1. Sr2Cu2HfS5 in C2/m, monoclinic, (10-1) slab, outermost layer Cu, subsurface S: r2SCAN outward displacement of the outermost Cu atoms relative to the slab centre -0.35 Å
2. ZnNiO2 in R-3m, rhombohedral, (10-14) slab, outermost layer ZnNiO2, subsurface ZnNiO2: r2SCAN+U outward displacement of the outermost O atoms relative to the slab centre 0.00 Å, outward displacement of the outermost Ni atoms relative to the slab centre -0.04 Å, outward displacement of the outermost Zn atoms relative to the slab centre -0.03 Å
3. Ba2Pd5In4 in Fmmm, orthorhombic, (111) slab, outermost layer half a plane of Pd, subsurface Ba: r2SCAN outward displacement of the outermost Pd atoms relative to the slab centre -0.37 Å
4. cubic perovskite YRh3B, (111) slab, outermost layer half a plane of B, subsurface YRh3: r2SCAN outward displacement of the outermost B atoms relative to the slab centre -0.16 Å
5. CaCo2Ge2 in I4/mmm, (001) surface, ending in half a plane of Ca over Ge: r2SCAN outward displacement of the outermost Ca atoms relative to the slab centre -0.32 Å
6. La5Sn3 in I4/mcm, (100) surface, ending in La over Sn: r2SCAN outward displacement of the outermost La atoms relative to the slab centre -0.28 Å